Simulation summary

According to r2SCAN+SOC, Pt2Zn [Fd-3m] has a unit cell volume of 400.2 Å³ and a number of atoms in the cell of 24.
At the SG4 level, YCo2Si2 [I4/mmm] shows a unit cell volume of 142.1 Å³ and a number of formula units Z of 2.
At the SevenNet-0 (machine-learned potential) level, Nb [Fm-3m] shows a unit cell volume (4 atoms) of 75.60 Å³ and a volume per atom of 18.90 Å³.
At the r2SCAN level, CaMn2GeN4 [P3_121] shows a unit cell volume of 295.0 Å³ and a number of atoms in the cell of 24.
According to WC, 2H delafossite copper gallium oxide has a unit cell volume (Z = 2) of 87.78 Å³ and a volume per atom of 10.97 Å³.
At the r2SCAN level, ZrFe4Ge2 [Pnnm] shows a unit cell volume (14 atoms) of 199.5 Å³.
At the PET-OMat-S+D3(BJ) (machine-learned potential) level, Zn2TeS [P1] shows a unit cell volume of 284.2 Å³ and a number of formula units Z of 3.
According to r2SCAN, CuInTeS [I212121] has a unit cell volume of 408.3 Å³ and a number of formula units Z of 4.